When SrCo2O4 [#11] (at 600 K) is calculated with r²SCAN+U, the third-order anharmonic force in classically sampled thermal configurations as a percent of the harmonic force is 18, the 4ph percentage of the scattering rate of heat-carrying modes is 6 and the Wigner coherence term as a percentage of total κL is 4. We ran DFT-PBEsol on MgAg2SnS4 [#121] and found that its electron effective mass m* is 0.11 m_0. When Hf5S6Te4 [#156] is calculated with r²SCAN+D3(BJ), the volume is 25.5 Å³ per atom. When electron carriers in Ca3ZnON2 [#123] is calculated with r²SCAN + SOC (remark: The undoped crystal's own electrons and holes change the coefficient by 10 μV/K or more up to 10¹⁹ per cm³ at 900 K, and the second set's often at heavier doping and lower temperature too. Those values hang on the gap, and on giving electrons and holes the same relaxation time. r2SCAN usually makes a gap too narrow. HSE06 gives these bands a gap of 1.47 eV), the 900 K Seebeck coefficient when doped to 1e+18 carriers per cubic centimeter is -156 μV K⁻¹, the 900 K Seebeck coefficient when doped to 1e+19 carriers per cubic centimeter is -483 μV K⁻¹, the 900 K Seebeck coefficient when doped to 1e+20 carriers per cubic centimeter is -326 μV K⁻¹ and the 900 K Seebeck coefficient when doped to 1e+21 carriers per cubic centimeter is -137 μV K⁻¹. When antiperovskite Co3InN is calculated with DFT (r2SCAN), the density is 9.11 g cm⁻³, the cohesive energy (E_coh) is 4.25 eV/atom and the density of states at the Fermi energy is 0.30 per eV per atom. We ran an independent-particle absorption spectrum (r²SCAN, shifted to HSE06's gap) on Cu2CdSnSe2S2 [#5] and found that its calculated absorption onset relative to the band gap is 0.01 eV. When LaNi2B2C [#139] is calculated with DFT (r2SCAN), the density of states within about 0.2 eV of the Fermi energy is 0.361 states/eV per atom. We ran rev-vdW-DF2 on NiV2S6 [C2/m] and found that its density of states within about 0.2 eV of the Fermi energy is 0.589 states/eV per atom. When ZnTi9S16 [Pc] is calculated with DFT (r2SCAN), the volume is 18.6 Å³ per atom. When MnIrAl [#139] is calculated with DFT (r2SCAN), the net magnetic moment μ is 0.00 Bohr magnetons per atom. We ran DFT (r2SCAN) on Sn3Ge12Si [#160] (+0.8% biaxial strain in the (0001) plane) and found that its out-of-plane strain normal to (0001) is -0.336 %. When Sn7Te10 [#166] is calculated with r²SCAN+rVV10, the tin phonon band centre is 93 cm-1 and the tellurium phonon band centre is 90 cm-1. We ran r²SCAN+rVV10 on the Bi2Te2S/MoSi2N4 vdW heterojunction and found that its interlayer adhesion energy is 16.11 meV Å⁻², its d_int is 3.539 Å and its interface dipole potential step is 0.134 eV. When Ta2FeB2 [#71] is calculated with r²SCAN + SOC, the spin magnetization μ₀M is 0.42 T. We ran r²SCAN + SOC on Ag2Ga2Te3Se [C2] (remark: The undoped crystal's own electrons and holes change the coefficient by 10 μV/K or more up to 10¹⁸ per cm³ at 900 K, and the second set's often at heavier doping and lower temperature too. Those values hang on the gap, and on giving electrons and holes the same relaxation time. r2SCAN usually makes a gap too narrow. HSE06 gives these bands a gap of 1.11 eV) and found that its intrinsic S at T = 600 K (DOS scattering model) is -563 μV K⁻¹ and its intrinsic S at T = 900 K (DOS scattering model) is -373 μV K⁻¹. We ran DFT (r2SCAN) on La2ZnZrO6 [R-3] and found that its basal-plane hole effective mass is 1.3 m_0 and its c-axis hole mass mh,c is 1.5 m_0.